When TiTaCu$_2$ in P4/mmm, no. 123 is calculated with LDA, the cell volume V is 55.31 Å³, the number of atoms in the cell is 4 and the volume per atom is 13.83 Å³. When hcp Ru in P63/mmc is calculated with BEEF-vdW, the cell volume V (2 atoms) is 27.82 Å³. When Sc3Ag2RhGe3 in Amm2 is calculated with r2SCAN, the cell volume V is 319.2 Å³ and the number of formula units Z is 2. We ran r2SCAN on Cs3HF2 in P-3m1 and found that its cell volume V is 171.6 Å³, its number of atoms in the cell is 6 and its volume per atom is 28.60 Å³. When Zr$_5$ScGaTe$_2$ in Amm2, no. 38 is calculated with r2SCAN, the cell volume V is 392.9 Å³, the number of atoms in the cell is 18 and the volume per atom is 21.83 Å³. We ran rev-vdW-DF2 on SnSb$_2$Te$_4$ in R$\bar{3}$m, no. 166 and found that its cell volume V (hexagonal axes) is 685.3 Å³, its number of atoms in the cell is 21 and its volume per atom is 32.63 Å³. We ran r2SCAN+rVV10 on Rb$_3$TiCl$_4$F$_2$ in I4/mmm, no. 139 and found that its cell volume V is 546.6 Å³, its number of formula units Z is 2 and its volume per atom is 27.33 Å³. When PoSbBr in P3m1 is calculated with r2SCAN+rVV10, the cell volume V (Z = 1) is 101.4 Å³ and the volume per atom is 33.80 Å³. We ran r2SCAN+rVV10 on C$_{15}$H$_{16}$BrNO$_4$ in P2$_1$, no. 4 and found that its cell volume V is 708.9 Å³ and its number of atoms in the cell is 74. When Ba$_2$GaSi$_3$ in Pmm2, no. 25 is calculated with r2SCAN, the cell volume V is 155.0 Å³ and the number of atoms in the cell is 6. We ran vdW-DF3-opt1 on SrZnGa in P6$_3$/mmc, no. 194 and found that its cell volume V (6 atoms) is 142.5 Å³. When Hf$_2$Ti$_3$N$_5$ in Immm, no. 71 is calculated with r2SCAN, the cell volume V (20 atoms) is 208.2 Å³. When InB2As3 in P63mc is calculated with PBEsol, the cell volume V (12 atoms) is 211.6 Å³. We ran PET-OMAD-S (machine-learned potential) on BaVSbO6 in P312 and found that its cell volume V is 133.0 Å³ and its number of atoms in the cell is 9. We ran r2SCAN on Pb$_2$CaSbBr$_2$Cl in P4/mmm, no. 123 and found that its cell volume V is 239.2 Å³ and its number of formula units Z is 1. We ran PBEsol on SiSn in P$\bar{6}$m2, no. 187 and found that its cell volume V is 107.3 Å³ and its number of atoms in the cell is 4. When Cu$_2$I$_4$BrCl in Pm, no. 6 is calculated with PBEsol, the cell volume V is 241.8 Å³ and the number of formula units Z is 1. We ran PET-OMAD-S (machine-learned potential) on TaNbO$_5$ in Cm, no. 8 and found that its cell volume V is 252.3 Å³, its number of formula units Z is 2 and its volume per atom is 18.02 Å³. We ran r2SCAN on CoPbSi in F$\bar{4}$3m, no. 216 and found that its cell volume V (Z = 4) is 209.6 Å³. We ran r2SCAN on Cu$_3$SbTe$_4$ in Pmn2$_1$, no. 31 and found that its cell volume V (16 atoms) is 445.6 Å³. When Hf$_4$Mn$_2$Fe$_3$Co$_3$ in R$\bar{3}$m, no. 166 is calculated with MACE-MPA-0 (machine-learned potential), the cell volume V (hexagonal axes) is 510.0 Å³, the number of formula units Z is 3 and the volume per atom is 14.17 Å³. We ran rVV10 on MnBN2 in P-6m2 and found that its cell volume V (4 atoms) is 50.63 Å³. When YSc$_3$Rh$_2$ in Pmc2$_1$, no. 26 is calculated with r2SCAN, the cell volume V is 252.0 Å³, the number of atoms in the cell is 12 and the volume per atom is 21.00 Å³. We ran r2SCAN on Sn2GePb2 in Imm2 and found that its cell volume V (Z = 4) is 706.4 Å³ and its volume per atom is 35.32 Å³.